Simulation summary

La$_{4}$RhZn$_{3}$ in P4/mmm, no. 123 by r2SCAN meta-GGA -> plasma frequency ω$_{p}$ 3.52 eV, root-mean-square Fermi velocity 3.51 ×10⁵ m/s, ρ$_{0}$ × λ 15.2 ×10⁻¹⁶ Ω m², smallest principal plasma frequency 2.86 eV, maximum plasma frequency 3.80 eV, best-axis ρλ 13.1 ×10⁻¹⁶ Ω m²
a-Sn$_{0.49}$Zn$_{0.26}$In$_{0.25}$O$_{x}$ by r2SCAN+rVV10 (remark: a learned potential made the glass) -> constant-volume specific heat (harmonic approximation, 100 K) 0.173 J/(g K), constant-volume specific heat (harmonic approximation, 150 K) 0.251 J/(g K), constant-volume specific heat (harmonic approximation, 200 K) 0.312 J/(g K), constant-volume specific heat (harmonic approximation, 250 K) 0.357 J/(g K), constant-volume specific heat (harmonic approximation, 300 K) 0.389 J/(g K), constant-volume specific heat (harmonic approximation, 400 K) 0.430 J/(g K)
AuCuHgSnS$_{4}$ in I-4, no. 82 by MACE-MPA-0 (machine-learned potential) -> enthalpy of formation -0.2 eV/atom
ordered ScSe$_{0.75}$S$_{0.25}$ in Cmmm, no. 65 by r2SCAN+rVV10 -> frequency of the lowest-lying optic mode at the zone centre 90 cm-1, maximum zone-center phonon frequency without the nonanalytic correction 363 cm-1
4H-SiC in P63mc, B on C's site next to Cl on C's site by HSE06 hybrid DFT -> (2+/1+) defect level above the top of the valence band 2.18 eV, (2+/1+) defect level below the bottom of the conduction band 0.96 eV, (1+/0) defect level above the top of the valence band 2.49 eV, (1+/0) defect level below the bottom of the conduction band 0.65 eV, (0/1−) defect level above the top of the valence band 2.90 eV, (0/1−) defect level below the bottom of the conduction band 0.24 eV
ordered SnSe$_{0.625}$S$_{0.375}$ in P1, no. 1 by HSE06 hybrid DFT -> calculated VBM–CBM gap 1.1 eV
Ti$_{6}$GaC$_{4}$ in Cmcm, no. 63 by r2SCAN meta-GGA -> volume 12 Å³/atom
rock-salt KI by AM05 -> bulk elastic modulus 10 GPa; vs lab value: bulk modulus 11.7 GPa
Sc$_{6}$SiTe$_{5}$ in C2/m, no. 12 by r2SCAN meta-GGA (remark: metallic, and in good metals electrons carry most of the heat) -> B/G ratio 1.62, longitudinal elastic wave velocity (v$_{l}$) 4.57 km/s, v$_{t}$ 2.66 km/s, Debye sound velocity v$_{D}$ 2.95 km/s, characteristic Debye temperature Θ 301 K, minimum lattice thermal conductivity 0.65 W/m·K
AgIn$_{5}$Te$_{8}$ in P-42m, no. 111 by r2SCAN+rVV10 -> m* of holes parallel to the (001) plane 0.65 m_0, hole effective mass along c 4.0 m_0
Cs$_{2}$PuO$_{2}$F$_{4}$ in C2/m, no. 12 by r2SCAN+U -> net magnetization 0.2 μB per atom
Ga2SSeTe in No. 9 by mTASK -> median optical transition energy 6.693 eV
MgGeTeO6 in P-31c, Te vacancy, in equilibrium with the phases into which the crystal would decompose by r2SCAN with HSE06 band edges (remark: further charges may be stable) -> formation energy in the -2 charge state with the Fermi level at the valence band maximum 16.28 eV, formation energy in the -3 charge state with the Fermi level at the valence band maximum 20.36 eV, formation energy in the -4 charge state with the Fermi level at the valence band maximum 24.98 eV, formation energy in the -5 charge state with the Fermi level at the valence band maximum 29.84 eV, formation energy in the -6 charge state with the Fermi level at the valence band maximum 34.99 eV
La$_{3}$Cu$_{4}$Au$_{2}$ in C2/m, no. 12 by r2SCAN meta-GGA -> plasma frequency ω$_{p}$ 4.68 eV, root-mean-square Fermi velocity 5.57 ×10⁵ m/s, ρ$_{0}$ × λ 13.1 ×10⁻¹⁶ Ω m², smallest principal plasma frequency 3.83 eV, maximum plasma frequency 5.11 eV, best-axis ρλ 11.1 ×10⁻¹⁶ Ω m²
MnAlCl$_{6}$ in C2, no. 5 by r2SCAN+U+rVV10 -> net magnetization 0.5 μB per atom
Bi2NiRhO6 in P21/c by r2SCAN+U -> calculated energy gap for the semiconducting spin direction 1.74 eV